Computed values

ScAgSe2 [P-3m1]
functional: r2SCAN
unit cell volume (Z = 1): 87.25 Å³

rock-salt CaO [Fm-3m]
functional: MACE-MPA-0 (a learned potential that was trained on PBE), at its own relaxed structure and not DFT's
unit cell volume (Z = 4): 112.8 Å³

Hf2FeNiAs2 [I-42d]
functional: r2SCAN
unit cell volume (24 atoms): 386.6 Å³

Sc2Pd5PtSi [Cm]
functional: SevenNet-l3i5 (machine-learned potential)
unit cell volume: 302.9 Å³
number of atoms in the cell: 18

AgMgBeAlSe4 [I-4]
functional: r²SCAN+rVV10
unit cell volume (Z = 2): 361.9 Å³
volume per atom: 22.62 Å³

PdGa2F8 [C2/m]
functional: r²SCAN+rVV10
unit cell volume (Z = 2): 252.4 Å³

SrCaMg2Ag4 [R-3m]
functional: r2SCAN
unit cell volume (hexagonal axes): 592.8 Å³
number of formula units Z: 3

PbSrTi2O6 [P4/mmm]
functional: PET-OMat-S (machine-learned potential)
unit cell volume: 123.9 Å³
number of atoms in the cell: 10
volume per atom: 12.39 Å³

FeRu3PtNi3 [P-4m2]
functional: PBEsol
unit cell volume (Z = 1): 97.57 Å³

indium(III) fluoride (InF3) [Pm-3m]
functional: r2SCAN
unit cell volume: 71.18 Å³
number of atoms in the cell: 4
volume per atom: 17.80 Å³

SmAu2Zn9 [I4_1/amd]
functional: r2SCAN
unit cell volume: 775.2 Å³
number of formula units Z: 4

Ag2GaBSe4 [I-4]
functional: HSE06
unit cell volume (Z = 2): 353.0 Å³
volume per atom: 22.06 Å³

Rh2Bi3Sb3 [R-3]
functional: PBE
unit cell volume (hexagonal axes, Z = 6): 1320 Å³

HgNbS2 [P6_3/mmc]
functional: rev-vdW-DF2
unit cell volume: 173.2 Å³
number of formula units Z: 2

Zn2BeMoN4 [I-4]
functional: r²SCAN+rVV10
unit cell volume (16 atoms): 172.5 Å³

Cu3AsS3 [C2/c]
functional: r2SCAN
unit cell volume (Z = 8): 990.6 Å³

rocksalt lead(II) selenide [Fm-3m]
functional: PET-OMat-S (machine-learned potential)
unit cell volume: 240.3 Å³
number of formula units Z: 4
volume per atom: 30.04 Å³

Ag2Cu [P6_3/mmc]
functional: PBEsol
unit cell volume: 90.21 Å³
number of atoms in the cell: 6

Be3GePN5 [C2]
functional: r2SCAN
unit cell volume (Z = 4): 333.6 Å³

diyttrium carbide electride [R-3m]
functional: LDA
unit cell volume (hexagonal axes, 9 atoms): 193.5 Å³

PdNiGeSi [Pmc2_1]
functional: MACE-MPA-0 (machine-learned potential)
unit cell volume: 113.4 Å³
number of formula units Z: 2
volume per atom: 14.17 Å³

Sr3Y2Si3 [Pc]
functional: r2SCAN
unit cell volume: 2429 Å³
number of atoms in the cell: 80

Mn2AlZn [P4/mmm]
functional: PBEsol
unit cell volume: 50.87 Å³
number of atoms in the cell: 4
volume per atom: 12.72 Å³

Cu2SiSe3 [Cm]
functional: r2SCAN
unit cell volume (Z = 2): 248.7 Å³

TiBr2 [P-3m1]
functional: revTPSS
remark: it relaxed far from the starting structure
unit cell volume (3 atoms): 97.92 Å³
volume per atom: 32.64 Å³

AlRuVO5 [Cc]
functional: r²SCAN+U
unit cell volume (Z = 4): 316.2 Å³
volume per atom: 9.880 Å³

BaSr2Ga2Al3 [P6_3/mmc]
functional: r2SCAN
unit cell volume (Z = 2): 418.9 Å³

La2RuGe [Amm2]
functional: HISS
unit cell volume (8 atoms): 204.1 Å³

Nb3V2Te4 [Cm]
functional: PBEsol
unit cell volume: 364.5 Å³
number of formula units Z: 2
volume per atom: 20.25 Å³

CsKCd2P2 [P-3m1]
functional: r2SCAN
unit cell volume: 181.5 Å³
number of formula units Z: 1
volume per atom: 30.24 Å³

zinc-blende CuCl [F-43m]
functional: revTPSS
unit cell volume (8 atoms): 156.1 Å³

TlICl2 [R-3m]
functional: r²SCAN+rVV10
unit cell volume (hexagonal axes, Z = 3): 363.8 Å³